{"compound": "monoclinic Na3Cu2FeO6", "space_group": "C2/m, monoclinic", "system": "temperature: 300", "method": "Boltzmann equation in the hybrid HSE06", "remark": "without scattering by spins", "average lattice thermal conductivity at room temperature (HSE06) [W m-1 K-1]": 4.41, "κ_L along the lowest-κ direction at room temperature (HSE06, BTE) [W m-1 K-1]": 2.77, "ratio of κ_L along the most conductive direction to that along the least conductive at room temperature (Boltzmann transport, HSE06)": 2.43}
{"compound": "orthorhombic CsSnI4", "space_group": "Cmcm, orthorhombic", "method": "r2SCAN+rVV10", "cell volume per atom [Å^3/atom]": 45.5}
{"compound": "InxAl1−xP (x = 0.625)/Ge1−xSnx (x = 0.0625) interface (substrate: Ge(110))", "method": "HSE06 with spin–orbit coupling", "remark": "this method failed a lab check: barrier for electrons", "E_c(Ge0.9375Sn0.0625) - E_c(In0.625Al0.375P) [eV]": -0.294}
{"compound": "monoclinic Ca2Ga4Se3S5", "space_group": "Pm, monoclinic", "method": "DFT-PBEsol", "G_VRH [GPa]": 24.40, "polycrystalline Young's modulus (Hill) [GPa]": 61.13, "ω_max(Γ) of the simulation cell [cm-1]": 382.1, "enthalpy of mixing ΔH_mix from the Cccm end members CaGa2S4 and CaGa2Se4 [meV per atom]": 5.772, "Poisson's ratio (Voigt–Reuss–Hill average)": 0.253, "longitudinal acoustic velocity (polycrystalline average) [km s⁻¹]": 4.303}
{"compound": "tetragonal NiAl4Ge", "space_group": "P4/mmm, tetragonal", "method": "DFT-HSE06", "D(E) averaged from about 0.2 eV below to about 0.2 eV above E_F [states/eV per atom]": 0.250}
{"compound": "Po2Bi2S", "system": "isolated sheet, bilayer, parallel stacking, Po over Po", "method": "HSE12", "calculated smallest valence-to-conduction band gap at the same k-point [eV]": 1.237}
{"compound": "monoclinic Sr3Pt2O6(010) surface", "space_group": "C2/c, monoclinic", "system": "terminated by Sr2O2 over Sr, from the bulk band edges", "method": "DFT-r2SCAN", "surface ionization energy [eV]": 3.30}
{"compound": "cubic ZnNiCr4S8", "space_group": "F-43m, cubic", "method": "DFT-r2SCAN", "effective DOS N_v (T = 300 K) [cm⁻³]": 4.9e+19, "energy separation to the next valence band of the same spin [eV]": 0.58, "magnitude of the VBM offset between spin channels [eV]": 0.26}
{"compound": "orthorhombic Y7Cu2Te2", "space_group": "Imm2, orthorhombic", "method": "DFT-r2SCAN", "shear modulus [GPa]": 32.2, "E-modulus [GPa]": 81.9, "Poisson's coefficient ν": 0.27, "ρ_calc [g/cm^3]": 5.56, "bulk modulus [GPa]": 59.9, "A^U": 0.15}
{"compound": "K2NiF4-type SrLaCoO4(110) surface", "space_group": "I4mm, tetragonal", "system": "terminated by half a layer of O over SrLaCoO2, from the bulk band edges", "method": "r2SCAN+U", "surface ionization energy [eV]": 5.63}
{"compound": "monoclinic Zr2O(AsO4)2", "space_group": "C2/m, monoclinic", "system": "absolute temperature 300 K", "method": "DFT-r2SCAN", "median group velocity v_g of the heat carriers in the most thermally resistive direction [km s⁻¹]": 2.0, "median phonon scattering time for heat-carrying modes in the direction of poorest heat conduction [ps]": 10}
{"compound": "trigonal WTiCo8Al2", "space_group": "P3m1, trigonal", "method": "PET-OMat-S (machine-learned potential)", "wavenumber of the lowest-lying optical phonon at the Brillouin zone centre (negative if imaginary) [cm-1]": 68.44}
{"compound": "tetragonal MnSnO4", "space_group": "I-4m2, tetragonal", "method": "r2SCAN+U", "on-site magnetic moment m_Mn [Bohr magnetons]": 2.69}
{"compound": "trigonal Cs3K(TeO3)2", "space_group": "P-3m1, trigonal", "method": "DFT-r2SCAN", "r2SCAN E_g w/o SOC [eV]": 3.82}
{"compound": "cubic Ag3Sn2Ge3P6(211) surface", "space_group": "I-43m, cubic", "system": "terminated by Ag over 2 Sn, from the bulk band edges", "method": "DFT-r2SCAN", "conduction band minimum below the vacuum level [eV]": 4.72}
{"compound": "Sc3CoPt2", "space_group": "P4/mmm", "method": "DFT-PBEsol", "wavenumber of the lowest-lying optical phonon at the Brillouin zone centre (negative if imaginary) [cm-1]": 65.47}
{"compound": "monoclinic CuPt2GaO6", "space_group": "C2/m, monoclinic", "system": "temperature: 300", "method": "r2SCAN+U", "r2SCAN+U Boltzmann-transport lattice thermal conductivity κ_l along the highest-κ direction at room temperature [W m-1 K-1]": 52.09, "r2SCAN+U BTE mean phonon thermal conductivity at room temperature neglecting phonon-isotope scattering [W m-1 K-1]": 38.96, "Γ_4ph/Γ_total of heat-carrying phonons at room temperature (r2SCAN+U, BTE) [%]": 7.7, "MFP above which phonons contribute half of κ_L at room temperature from the Boltzmann transport equation with r²SCAN+U [nm]": 308.4, "BTE-calculated LTC along the a axis at room temperature using r2SCAN+U [W m-1 K-1]": 51.77, "κ_lat,b (300 K, BTE, r²SCAN+U) [W m-1 K-1]": 45.43}
{"compound": "monoclinic Zn2MoO4(SeO3)", "space_group": "P21, monoclinic", "method": "DFT-HSE06", "ε_∞": 3.37, "optical index n": 1.84, "double refraction": 0.025, "sub-gap reflectivity R": 0.087, "α_el [Å³ per formula unit]": 16.1}
{"compound": "tetragonal Ti2CrMn5B2", "space_group": "P4/mbm, tetragonal", "method": "DFT-r2SCAN", "d ln M/d ln V": 2.30, "bulk modulus [GPa]": 135}
{"compound": "rhombohedral MnSb2S4", "space_group": "R-3m, rhombohedral", "method": "r2SCAN+rVV10", "calculated energy gap [eV]": 0.97, "measured": "MnSb2S4 (phase not stated): band gap = 1.0 eV (600 to 750 K, thermal gap, electrical conductivity)"}
{"compound": "C", "space_group": "Fd-3m", "system": "P on C's site next to interstitial C", "method": "DFT-r2SCAN", "remark": "P_C–C_i(+1) is lower with its parts further apart; the host may rearrange around P_C–C_i(-1)", "transition level ε(+1/-1) measured from the VBM [eV]": 1.68}
{"compound": "triclinic CrSi4O10", "space_group": "P-1, triclinic", "method": "r2SCAN+U", "elastic modulus c11 [GPa]": 121, "elastic modulus c12 [GPa]": 22.2, "elastic modulus c13 [GPa]": 10.5, "elastic modulus c22 [GPa]": 63.0, "elastic modulus c23 [GPa]": 30.1, "elastic modulus c33 [GPa]": 117}
{"compound": "Ba2NBr", "space_group": "R-3m", "system": "holes", "method": "HSE06 with spin–orbit coupling", "Seebeck coefficient S at T = 900 K and doping concentration 1e+18 cm⁻³ [μV K⁻¹]": 817, "Seebeck coefficient S at T = 900 K and doping concentration 1e+19 cm⁻³ [μV K⁻¹]": 619, "Seebeck coefficient S at T = 900 K and doping concentration 1e+20 cm⁻³ [μV K⁻¹]": 421, "Seebeck coefficient S at T = 900 K and doping concentration 1e+21 cm⁻³ [μV K⁻¹]": 225}
{"compound": "Tl3U3SnS8", "space_group": "R-3m", "method": "r2SCAN+rVV10", "calculated band gap of the insulating spin channel [eV]": 1.51}